Simulation summary

Compound & Space group & Method & Remark & Result \\
\hline
Hg2 O1 Rb4 & #12 & r2SCAN meta-GGA & - & volume of the unit cell (Z = 2) 540.7 Å³ \\
B5 N4 P1 & #82 & DFT (PBEsol) & - & volume of the unit cell 138.6 Å³; number of atoms in the cell 20 \\
Ag1 Ba1 Ga1 Mg2 & #107 & AM05 & doubtful: it relaxed to a cell whose proportions differ from the given one's by over 8% & volume of the unit cell 256.7 Å³; number of formula units Z 2 \\
Cs2 Ge3 Te8 Zn1 & #19 & HSE06 hybrid DFT & - & volume of the unit cell 2214 Å³; number of atoms in the cell 56 \\
Li2 Mg1 Se4 Sn1 & #82 & r2SCAN meta-GGA & - & volume of the unit cell 413.3 Å³; number of formula units Z 2 \\
Mo1 N1 Zr1 & #129 & HSE06 hybrid DFT & - & volume of the unit cell 79.52 Å³; number of formula units Z 2 \\
3R-CuInO$_2$ & - & SevenNet-0 (machine-learned potential) & - & volume of the unit cell (hexagonal axes, Z = 3) 170.5 Å³ \\
AlB2-type NbB2 & P6/mmm & PET-OMAD-S (machine-learned potential) & - & volume of the unit cell 27.33 Å³; number of atoms in the cell 3; volume per atom 9.111 Å³ \\
As1 K2 Sb1 Zn2 & #187 & GAM & - & volume of the unit cell 191.0 Å³; number of formula units Z 1 \\
ZrAg3B2 & P6/mmm & DFT (PBEsol) & - & volume of the unit cell 84.52 Å³; number of formula units Z 1 \\
VOs & Pm-3m & r2SCAN meta-GGA & - & volume of the unit cell (Z = 1) 27.06 Å³ \\
YLuZrP3 & Cmcm & DFT (PBEsol) & doubtful: it relaxed to a cell whose proportions differ from the given one's by over 8% & volume of the unit cell 476.0 Å³; number of atoms in the cell 24; volume per atom 19.83 Å³ \\
C8 Hf2 O8 Y1 Zr10 & #12 & r2SCAN meta-GGA & - & volume of the unit cell (Z = 2) 807.9 Å³; volume per atom 13.93 Å³ \\
H3 Li1 Nb1 O1 & #2 & SevenNet-l3i5 (machine-learned potential) & - & volume of the unit cell 126.4 Å³; number of atoms in the cell 12 \\
Br2 I1 In1 & #194 & PET-OMat-S (machine-learned potential) & - & volume of the unit cell (8 atoms) 389.0 Å³ \\
double perovskite Sr$_2$AlTaO$_6$ & #225 & r2SCAN meta-GGA & - & volume of the unit cell (Z = 4) 472.4 Å³ \\